Calculated properties

When BiWSbO₆ in C2 is calculated with r2SCAN, the maximum longitudinal piezoelectric modulus e is 4.15 C m⁻², the piezoelectric coefficient d33 maximized over crystal orientation is 65.5 pC/N, the maximum shear piezoelectric coefficient d is 126 pC/N, the absolute hydrostatic piezoelectric constant dh is 48.4 pC/N, the effective g33 along the optimum direction is 151 mV m/N and the maximum k_t² is 54.9 %.

When CaNiSi₂ in P6₃/mmc is calculated with r2SCAN, the ε2^inter(0.5 eV) is 15, the ε2^inter(0.75 eV) is 6.1, the ε2^inter(1 eV) is 6.7, the ε2^inter(1.25 eV) is 9.9, the ε2^inter(1.5 eV) is 13 and the ε2^inter(2 eV) is 15.